First-principles data

According to GFN1-xTB (tight binding), W2Mo2S7Se (space group P3m1, No. 156) (remark: doubtful: it relaxed to a cell whose proportions differ from the given one's by over 8%) has a unit cell volume of 210.2 Å³, a number of formula units Z of 1 and a volume per atom of 17.52 Å³.
According to DFT-r2SCAN, HfIn2Zn (space group I-4m2, No. 119) has a volume of the unit cell of 162.8 Å³ and a number of atoms in the cell of 8.
According to PET-OMat-S (machine-learned potential), Hg3Cd2S5 (space group R-3m) has a volume of the conventional unit cell (hexagonal axes) of 642.5 Å³ and a number of formula units Z of 3.
At the DFT-PBEsol level, Zr4AlN2 (space group P6_3/mmc, No. 194) shows a cell volume V (14 atoms) of 224.8 Å³ and a volume per atom of 16.06 Å³.
At the DFT-r2SCAN level, Cu4PS (space group R-3m, No. 166) shows a unit-cell volume (hexagonal axes) of 249.8 Å³ and a number of formula units Z of 3.
According to PET-OMat-S (machine-learned potential), CaF2-type CoSi2 has a unit-cell volume (Z = 4) of 153.7 Å³ and a volume per atom of 12.81 Å³.
At the DFT-r2SCAN level, La2Pd3SnGe4 (space group P-4m2, No. 115) shows a unit cell volume of 205.0 Å³, a number of atoms in the cell of 10 and a volume per atom of 20.50 Å³.
At the DFT-r2SCAN level, Sr3Mg2Cu2P4 (space group P-3m1, No. 164) shows a volume of the unit cell (11 atoms) of 239.5 Å³.
At the DFT-HSE06 level, AgCuMgSnTe4 (space group I-4, No. 82) shows a unit-cell volume (Z = 2) of 509.3 Å³.
At the DFT-PBEsol level, Na2Li2SnO4 (space group P-1, No. 2) (remark: doubtful: it relaxed to a cell whose proportions differ from the given one's by over 8%) shows a unit cell volume (Z = 1) of 107.2 Å³ and a volume per atom of 11.91 Å³.
According to DFT-r2SCAN, NdYb2Ag2 (space group P4/mbm, No. 127) has a volume of the conventional unit cell (Z = 2) of 273.2 Å³ and a volume per atom of 27.32 Å³.
According to DFT-r2SCAN, NiGe2 (space group Cmcm, No. 63) has a conventional cell volume (12 atoms) of 214.8 Å³.
According to DFT-PBE, PtFe2 (space group C2/m, No. 12) has a unit cell volume (12 atoms) of 160.9 Å³.
At the r2SCAN+rVV10 level, KSiB3 (space group R-3m, No. 166) shows a unit cell volume (hexagonal axes, 30 atoms) of 384.3 Å³.
According to DFT-r2SCAN, RbClO3 (space group R3m, No. 160) has a conventional cell volume (hexagonal axes, 15 atoms) of 259.5 Å³ and a volume per atom of 17.30 Å³.
At the PET-OMat-S (machine-learned potential) level, Ag3TaSe4 (space group P-43m, No. 215) shows a conventional cell volume (Z = 1) of 247.1 Å³ and a volume per atom of 30.89 Å³.
At the r2SCAN+rVV10 level, Sb8TeSe2 (space group C2/m, No. 12) shows a unit cell volume (Z = 2) of 660.8 Å³.
At the DFT-r2SCAN level, La4Pd12Zn (space group Im-3m, No. 229) shows a volume of the conventional unit cell of 633.1 Å³ and a number of formula units Z of 2.
At the DFT (LDA) level, Mo4SeTe7 (space group P3m1, No. 156) shows a conventional cell volume of 289.2 Å³ and a number of formula units Z of 1.
At the DFT-PBEsol level, NiRu (space group P4/mmm, No. 123) shows a conventional cell volume (2 atoms) of 23.84 Å³.
According to r2SCAN+rVV10, MgIn3SnP5 (space group P21) has a unit cell volume of 1008 Å³ and a number of atoms in the cell of 40.
At the DFT-r2SCAN level, Fe3Rh (space group Fm-3m) shows a unit cell volume of 201.4 Å³ and a number of formula units Z of 4.
At the SOGGA level, Ti2IrPtNi2Zn2 (space group P-4m2, No. 115) shows a unit cell volume (Z = 1) of 105.9 Å³ and a volume per atom of 13.23 Å³.
According to DFT-r2SCAN, Sc3Hf2NbIr6 (space group Cmmm, No. 65) has a volume of the conventional unit cell (24 atoms) of 403.0 Å³.
According to r2SCAN+rVV10, Li3YIn4 (space group R32) has a unit cell volume (hexagonal axes, 24 atoms) of 529.0 Å³ and a volume per atom of 22.04 Å³.
At the PET-OMat-S+D3(BJ) (machine-learned potential) level, FeSi-type RuSi (space group P2_13, No. 198) shows a volume of the conventional unit cell (8 atoms) of 102.5 Å³ and a volume per atom of 12.81 Å³.
According to rev-vdW-DF2, CS2 (space group Pa-3, No. 205) has a conventional cell volume (Z = 4) of 314.9 Å³.
According to DFT-r2SCAN, BaTlS6I (space group P-6m2, No. 187) has a volume of the unit cell of 293.7 Å³ and a number of atoms in the cell of 9.
According to DFT-PBEsol, MgBe2Zn3Te6 (space group P3m1) has a unit cell volume of 321.4 Å³ and a number of formula units Z of 1.
At the TPSS level, ScGaN2 (space group R-3m, No. 166) shows a unit cell volume (hexagonal axes) of 126.6 Å³ and a number of atoms in the cell of 12.
At the DFT-r2SCAN level, CsCl-type RhIn (space group Pm-3m, No. 221) shows a unit cell volume of 32.90 Å³, a number of atoms in the cell of 2 and a volume per atom of 16.45 Å³.
At the optB88-vdW level, Li2TeIBr5 (space group Cm, No. 8) shows a unit cell volume of 527.0 Å³ and a number of atoms in the cell of 18.